At the DFT (PBEsol) level, hexagonal Au$_3$Cu (P6$_3$/mmc) shows a unit cell volume of 125.6 Å³ and a number of formula units Z of 2.

At the r²SCAN+rVV10 level, monoclinic Ba$_3$In$_2$P$_4$ (C2/c) shows a unit cell volume (Z = 4) of 1077 Å³.

According to r²SCAN+U, rhombohedral CrLi$_4$O$_8$V$_3$ (R$\bar{3}$m) has a unit cell volume (hexagonal axes, 48 atoms) of 427.2 Å³.

According to hybrid DFT (HSE06), tetragonal Ag$_2$BGaO$_4$ (I$\bar{4}$) has a unit cell volume of 180.8 Å³ and a number of atoms in the cell of 16.

According to DFT (r2SCAN), tetragonal Bi$_2$Pd (I4/mmm) has a unit cell volume of 151.4 Å³ and a number of formula units Z of 2.

At the DFT (r2SCAN) level, Zr6Fe2Ir (Immm) shows a unit cell volume (36 atoms) of 690.8 Å³.

According to AM05+SOC, cubic O$_2$Ti (Fm$\bar{3}$m) has a unit cell volume (12 atoms) of 109.7 Å³.

According to DFT (PBEsol), triclinic Co$_2$FeNiPd (P$\bar{1}$) has a unit cell volume (Z = 2) of 114.9 Å³ and a volume per atom of 11.49 Å³.